Within PET-MAD-S 1.6 (machine-learned potential), Nb₂WCN₂ (Pm) is found to have a volume of 10.8 Å3/atom.